DFT results

Crystal  Symmetry  Functional  Result
Pd2CuGa  P4/mmm  HISS  cell volume 55.24 Å³; number of atoms in the cell 4
CdBiLiCl₆  P312  r2SCAN+rVV10  unit-cell volume (9 atoms) 218.6 Å³
ZnHgSSe  R3m  PET-OMAD-S (machine-learned potential)  unit cell volume (hexagonal axes) 284.2 Å³; number of formula units Z 3; volume per atom 23.68 Å³
Fe₃Si  Pm3̄m  DFT-LDA  unit cell volume (4 atoms) 41.53 Å³
BiMn₂SrO₆  I4mm  r2SCAN meta-GGA  cell volume 232.0 Å³; number of atoms in the cell 20; volume per atom 11.60 Å³
HgSnCaO₂Cl₂  Cm  HSE06 hybrid DFT  cell volume V 288.3 Å³; number of atoms in the cell 14
AlCo₂LaO₅  P1  r2SCAN+U  unit cell volume (Z = 7) 681.7 Å³
PtRuBaO₆  P3̄1c  SevenNet-l3i5 (machine-learned potential)  unit cell volume 279.1 Å³; number of formula units Z 2
SnCoMnZr  F4̄3m  DFT-LDA  unit cell volume (16 atoms) 230.6 Å³
NbMoO₁₀P₂  P4  r2SCAN meta-GGA  unit cell volume (14 atoms) 165.3 Å³
ZnCaRb₂Br₆  Fm3̄m  PET-MAD-S 1.6 (machine-learned potential)  unit cell volume 1294 Å³; number of atoms in the cell 40
NiAgSe₂  R3̄m  r2SCAN meta-GGA  cell volume V (hexagonal axes) 249.2 Å³; number of atoms in the cell 12
Hf3WO8  Pmmm  MACE-MPA-0 (machine-learned potential)  unit cell volume (Z = 1) 130.2 Å³
Pb2Pa2O7  Cmmm  r2SCAN meta-GGA  cell volume V (22 atoms) 340.6 Å³
W₂Zr  P6₃/mmc  r2SCAN meta-GGA  volume of the conventional unit cell (Z = 4) 222.4 Å³; volume per atom 18.54 Å³
hexagonal ZnSe  -  PET-OMat-S (machine-learned potential)  unit cell volume (4 atoms) 94.59 Å³